DFT results

Within DFT (r2SCAN), InScB2As4 (I-42m) (remark: doubtful: the gap is so narrow that the bands may be inverted) is found to have a mean electron effective mass of 0.22 electron masses.

Within DFT (r2SCAN), PtLaGe (P-6m2) is found to have a reflectance (450 nm) of 37 %, a reflectance (550 nm) of 40 %, a reflectance (633 nm) of 54 % and a reflectance (650 nm) of 54 %.

Ti5Al4MgN10 (P3m1) was studied in DFT (r2SCAN), where its volume equals 9.9 Å³ per atom.

Within DFT (PBEsol), NbRh2Pd (P4/mmm) is found to have a lowest optical phonon at the zone centre (negative if imaginary) of 119.5 cm⁻¹, a resistivity from phonons at 300 K (in the basal plane) of 16.96 μΩ cm, a resistivity from phonons at 300 K (along c) of 18.00 μΩ cm, an electron-phonon coupling constant λ of 0.322 and an electrons' mean free path at 300 K of 7.470 nm.